Calculations on InSe containing 10^17.8 Cd atoms/cm³, grown at 650 °C and anion richness 1 (0 = anion-poor, 1 = anion-rich) with HSE06 defect energies in mass action yield a μ − μ_sat of 0.254 eV.